Ga1 S2 (Ima2, no. 46); r2SCAN+rVV10; mass per unit volume 3.29 g/cm³; E_hull (compound itself excluded from the hull) 54 meV per atom; E_coh 3.69 eV per atom
Ge1 Mg2 N4 Si1 (I-4, no. 82); r2SCAN meta-GGA; mass per unit volume 3.832 g/cm³; mean NN distance 1.851 angstrom; lattice constant a 4.637 angstrom; unit-cell edge length c 8.277 angstrom; average distance from the Mg site to its 4 nearest neighbors 2.088 angstrom
Hg3 Mg1 Se3 Te1 (Pmm2, no. 25); r2SCAN meta-GGA; mass per unit volume 8.408 g/cm³; mean NN distance 2.809 angstrom; lattice constant a 4.121 angstrom; lattice parameter b 5.688 angstrom; unit-cell edge length c 8.345 angstrom; average distance from the Hg site to its 6 nearest neighbors 2.923 angstrom
La1 Ni2 Si1 (Cmcm, no. 63); r2SCAN meta-GGA; mass per unit volume 6.87 g/cm³; E_hull (compound itself excluded from the hull) 40 meV per atom; E_coh 5.09 eV per atom; electronic DOS g(EF) 0.67 per eV per atom
glassy Ta-Nb-O (cation ratio Ta:Nb = 59:41); r2SCAN+rVV10 (remark: a learned potential made the glass); mass density ρm 6.004 g/cm³; modulus of elasticity in tension 74.779 GPa; mean number of nearest neighbours around a cation 5.524; mean bond distance 1.949 angstrom; formation energy -2.943 eV per atom
Ge1 Hg2 Se4 (Fddd, no. 70); r2SCAN+rVV10; mass per unit volume 6.87 g/cm³; E_hull (compound itself excluded from the hull) 107 meV per atom; E_coh 2.50 eV per atom [observed: Ge1 Hg2 Se4 (tetragonal, low-temperature modification, I-4): density 7.09 g/cm³ (direct experimental density, not X-ray)]
glassy lanthanum silicon zirconium scandium oxide (Si/(La+Si+Zr+Sc) = 0.23, Zr/(La+Si+Zr+Sc) = 0.16, Sc/(La+Si+Zr+Sc) = 0.12); r2SCAN+rVV10 (remark: a learned potential made the glass); dens. 5.19 g/cm³
ZnMnO2 (P3m1); r2SCAN meta-GGA; mass per unit volume 5.11 g/cm³; E_hull (compound itself excluded from the hull) 21 meV per atom; E_coh 4.35 eV per atom